Simulation summary

## intermetallic TiZr6Bi in P-3
r2SCAN+D3(BJ)-ATM results
cell volume (Z = 3): 535.2 Å³
volume per atom: 22.30 Å³

## MoSTe in F-43m
mBEEF results
cell volume (48 atoms): 1085 Å³

## 4H-Ag in P63/mmc
PBEsol results
cell volume (4 atoms): 66.54 Å³
volume per atom: 16.63 Å³

## cubic CsCdCl3 in Pm-3m
PET-OMAD-S (machine-learned potential) results
cell volume: 141.1 Å³
number of formula units Z: 1
volume per atom: 28.22 Å³

## Li12OsMo5O24 (lithium osmium molybdenum oxide) in P1
HSE06 results
cell volume (Z = 1): 562.0 Å³

## intermetallic Ti6GaSn2 in P-62m
LDA results
cell volume: 154.9 Å³
number of formula units Z: 1

## MnOF in Pmmn
r2SCAN+rVV10 results
cell volume (6 atoms): 64.98 Å³

## LaV3O9 in P21/m
r2SCAN+D4 results
cell volume: 340.6 Å³
number of formula units Z: 2

## Hf2TlC MAX phase
PET-OMAD-S (machine-learned potential) results
cell volume (8 atoms): 139.2 Å³

## Ga3AlO6 in R3
PBE results
cell volume (hexagonal axes, 30 atoms): 292.4 Å³

## Sn2SSe in R-3m
CHGNet 0.3.0 (machine-learned potential) results
cell volume (hexagonal axes): 316.7 Å³
number of atoms in the cell: 12
volume per atom: 26.39 Å³

## CeMg2Si2-type BaPd2As2
PBE results
cell volume (Z = 1): 114.3 Å³

## α-Sn in Fd-3m
LAK results
cell volume: 305.6 Å³
number of atoms in the cell: 8
volume per atom: 38.20 Å³

## Zr2Nb2CN3 in Imm2
PBEsol results
cell volume (Z = 2): 187.8 Å³

## AgAuS (silver gold sulfide) in Cmcm
HSE06+D3 results
cell volume (12 atoms): 236.6 Å³
volume per atom: 19.72 Å³

## Pd5Ge (palladium germanide) in C2/m
r2SCAN results
cell volume (24 atoms): 358.6 Å³

## AlP (aluminum phosphide) in P6_3/mmc
PBEsol results
cell volume (4 atoms): 77.67 Å³

## Hf2RuAl3 in P63/mmc
r2SCAN results
cell volume (Z = 2): 200.2 Å³

## Zn2SSe in P3m1
Stillinger-Weber (force field) results
cell volume: 342.0 Å³
number of formula units Z: 4

## AlBP2 in P-4m2
PBE+D3(BJ) results
cell volume (Z = 1): 62.20 Å³

## MnBi2Te4 in R-3m
PBE+D3(BJ) results
cell volume (hexagonal axes): 639.9 Å³
number of formula units Z: 3
volume per atom: 30.47 Å³

## intermetallic La3Pd2NiSn3 in P-62m
r2SCAN results
cell volume: 210.7 Å³
number of formula units Z: 1

## PbSnTi2O6 (lead tin titanium oxide) in P4/mmm
PBEsol results
cell volume: 119.7 Å³
number of atoms in the cell: 10

## CsRbCl2 (cesium rubidium chloride) in P4/mmm
PBE+D3(BJ) results
cell volume (4 atoms): 133.6 Å³

## fluorite-type CoSi2 in Fm-3m
PW91 results
cell volume (Z = 4): 155.6 Å³
volume per atom: 12.97 Å³

## hexagonal CrSi2
PET-OMat-S (machine-learned potential) results
cell volume: 106.9 Å³
number of atoms in the cell: 9

## intermetallic Sc2Rh4ZnAl in R-3m
HSEsol results
cell volume (hexagonal axes): 345.3 Å³
number of formula units Z: 3

## K2SnO3 (potassium tin oxide) in Pnma
r2SCAN results
cell volume (24 atoms): 418.8 Å³
volume per atom: 17.45 Å³

## zinc-blende GaN in F-43m
PBE results
cell volume (Z = 4): 97.35 Å³
volume per atom: 12.17 Å³

## Pu3Sn in P4mm
r2SCAN results
cell volume (Z = 1): 105.4 Å³

## intermetallic Ta2Ti3Mn in R-3m
r2SCAN results
cell volume (hexagonal axes, Z = 3): 287.5 Å³

## BeAlB4 (beryllium aluminum boride) in P6/mmm
r2SCAN results
cell volume: 46.62 Å³
number of atoms in the cell: 6